In2AlPSb2 [I-4m2] | LDA | volume of the conventional unit cell: 349.4 Å³ | number of atoms in the cell: 12
RbAgC2 [P4_2/mmc, tetragonal] | SevenNet-0 (machine-learned potential) | volume of the conventional unit cell (Z = 2): 222.5 Å³
V2O2Se [I4_1md, tetragonal] | PBEsol | volume of the conventional unit cell: 286.5 Å³ | number of formula units Z: 4
manganese(II,III) oxide [I4_1/amd, tetragonal] | BLYP | volume of the conventional unit cell (28 atoms): 328.7 Å³
Ta8InTe [P4/nmm, tetragonal] | r2SCAN+rVV10 | volume of the conventional unit cell: 404.4 Å³ | number of formula units Z: 2
Bi2Se [P-3m1, trigonal] | SevenNet-l3i5 (machine-learned potential) | volume of the conventional unit cell (Z = 4): 389.0 Å³ | volume per atom: 32.42 Å³
Sr2GaSiN [P2_1/m, monoclinic] | PET-OMat-S (machine-learned potential) | volume of the conventional unit cell (Z = 2): 234.7 Å³
C2H3As [Cmc2_1, orthorhombic] | HSE06+D3 | volume of the conventional unit cell (24 atoms): 364.8 Å³ | volume per atom: 15.20 Å³